Sr<sub>3</sub>Pt<sub>7</sub>In<sub>2</sub> (R-3m) was studied in DFT-r2SCAN, where its CIELAB lightness L* equals 82, its colour parameter a* equals -2, its colour coordinate b* equals 4 and its C* equals 4.
BaGdAgTe<sub>2</sub>Se (Cmcm) was studied in DFT-HSE06, where its calculated energy gap equals 1.49 eV.
A Si<sub>Mo</sub> center in molybdenite (MoS<sub>2</sub>) (P6<sub>3</sub>/mmc) (growth conditions most conducive to defect formation) was studied in r²SCAN+rVV10 with HSE06 band edges, where its formation energy with the Fermi level at midgap equals 3.26 eV.
Within PET-OMAD-S (machine-learned potential), HfPtCuIn (F-43m) is found to have a lowest zone-center optical phonon frequency (negative if imaginary) of 88.16 cm^-1.
Within r²SCAN + SOC, AgInSeS (I2<sub>1</sub>2<sub>1</sub>2<sub>1</sub>) (remark: The undoped crystal's own electrons and holes change the coefficient by 10 μV/K or more up to 10¹⁸ per cm³ at 600 K and up to 10¹⁹ at 900 K, and the second set's often at heavier doping and lower temperature too. Those values, of which some even have their sign reversed, hang on the gap, and on giving electrons and holes the same relaxation time. r2SCAN usually makes a gap too narrow. HSE06 gives these bands a gap of 1.23 eV) is found to have a thermopower of the undoped material at 600 K assuming DOS-proportional scattering of -530 μV/K and a thermopower of the undoped material at 900 K assuming DOS-proportional scattering of -337 μV/K.
Within DFT-r2SCAN, Y3As2S (P-3m1) is found to have a real part of the dielectric constant at a wavelength of 633 nm of 6.6 and an imaginary part of the relative permittivity at 633 nm of 3.5.
Within DFT-HSE06, Rb2PtH4 (I4/mmm) (on the lattice of K2PtH4) is found to have a calculated E<sub>g</sub> (direct) of 3.933 eV.
Within r²SCAN + SOC, Bi2Sn4Se7 (C2/m) (remark: The undoped crystal's own electrons and holes change the coefficient by 10 μV/K or more up to 10²⁰ per cm³ at 300 K, up to 10²⁰ at 600 K and up to 10²¹ at 900 K, and the second set's often at heavier doping and lower temperature too. Those values, of which some even have their sign reversed, hang on the overlap, and on giving electrons and holes the same relaxation time. r2SCAN can close a real gap. HSE06 gives these bands no gap) is found to have a Seebeck coeff. (intrinsic, 3rd most conductive direction, 300 K) of 42 μV/K, a Seebeck coeff. (intrinsic, 3rd most conductive direction, 600 K) of 35 μV/K and a Seebeck coeff. (intrinsic, 3rd most conductive direction, 900 K) of 39 μV/K.
Within r²SCAN+U, Cs<sub>2</sub>LiMoF<sub>6</sub> (Fm-3m) is found to have an average QTAIM charge of Cs of 0.91 e, an average QTAIM charge of Li of 0.94 e, an average QTAIM charge of Mo of 2.14 e and an average QTAIM charge of F of -0.82 e.
In2Ga3P3Se3 (Pmm2) was studied in DD-r²SCANH, where its calculated E<sub>g</sub> (direct) equals 1.518 eV.
PN<sub>4</sub>H<sub>8</sub>I (P4/nbm) was studied in r²SCAN+rVV10, where its conduction-band effective mass parallel to the ab plane equals 0.41 m0 and its electron m* (∥ c) equals 0.45 m0.
Within DFT-r2SCAN, Er<sub>2</sub>Cu(SO<sub>4</sub>)<sub>2</sub>(TeO<sub>3</sub>)<sub>2</sub> (P-1) is found to have a second-order elastic constant C<sub>45</sub> of 6.2 GPa, a second-order elastic constant C<sub>46</sub> of -3.4 GPa and a second-order elastic constant C<sub>56</sub> of 2.0 GPa.
Within DFT-r2SCAN, SrCuVSe<sub>3</sub> (P2<sub>1</sub>/m) is found to have a total magnetic moment per atom of 0.33 μ_B/atom.
Fe<sub>2</sub>PtAu (P4/mmm) was studied in DFT-r2SCAN, where its unscreened plasma frequency equals 6.49 eV, its Fermi-surface rms average of v<sub>F</sub> equals 5.94 ×10⁵ m/s, its ρ<sub>0λ</sub> product equals 8.96 ×10⁻¹⁶ Ω m², its minimum plasma energy ħω_p equals 5.92 eV, its highest plasma frequency ω<sub>p</sub> in any direction equals 6.76 eV and its resistivity scaling figure of merit ρλ for the best axis equals 7.68 ×10⁻¹⁶ Ω m².
an AgScSe<sub>2</sub> (0001) [P-3m1]/GaAs (111)A [F-43m] junction, fit 2 was studied in r²SCAN+rVV10, where its interfacial work of separation equals 1.05 J/m2, its shortest interatomic distance across the interface equals 2.43 angstrom and its interface dipole equals -0.491 eV.
Be<sub>2</sub>ZnSe<sub>3</sub> (Cc) was studied in DFT-PBEsol, where its static k value equals 8.7.
Within DFT-r2SCAN, rock-salt CdS (Fm-3m) is found to have a calculated max. energy gap near E<sub>F</sub> of 0.752 eV and a calculated ε(lowest unoccupied) − ε(highest occupied) of 0.752 eV. In experiments on CdS (hexagonal (greenockite)), the band gap is 2.42 eV (direct).
Within DFT-r2SCAN, Li<sub>3</sub>Tm<sub>3</sub>ZrSe<sub>8</sub> (R-3m) is found to have a conduction-band effective mass of 0.73 m0.
MgSnPSb (I2<sub>1</sub>2<sub>1</sub>2<sub>1</sub>) was studied in TPSS, where its hole effective mass m<sub>h</sub>* harmonically averaged over directions equals 0.170 m0.
Within r²SCAN+D4, ThSi2-type BaGe<sub>2</sub> is found to have an enthalpy of formation of -0.58 eV/atom.
Within DFT-r2SCAN, Hf2As (Pnma) is found to have a reflectance at 450 nm of 45 %, a reflectance at 550 nm of 49 %, a reflectance at 633 nm of 52 % and a reflectance at 650 nm of 52 %.
KLaTe<sub>2</sub> (R-3m) was studied in r²SCAN+rVV10, where its energy above hull (E<sub>hull</sub>) equals 0.0 meV/atom, its cohesive energy per atom equals 4.28 eV/atom, its density equals 4.69 g/cm³ and its formation energy per atom including spin-orbit coupling equals -1.739 eV/atom.
Within DFT-r2SCAN, Ba<sub>2</sub>Pt<sub>4</sub>GaSn<sub>3</sub> (P-4m2) is found to have a reflectance at 450 nm of 43 %, a reflectance at 550 nm of 62 %, a reflectance at 633 nm of 66 % and a reflectance at 650 nm of 66 %.
Dy on Na's site in Na2PtSe2 (Cmc21) (site 4a at 0 0.06 0, in the growth that favours it most) was studied in r²SCAN with HSE06 band edges (remark: further charges may be stable), where its charge-state +2 formation energy (E<sub>F</sub> at the VB maximum) equals 0.11 eV, its charge-state +1 formation energy (E<sub>F</sub> at the VB maximum) equals 1.46 eV and its charge-state 0 formation energy (E<sub>F</sub> at the VB maximum) equals 3.15 eV.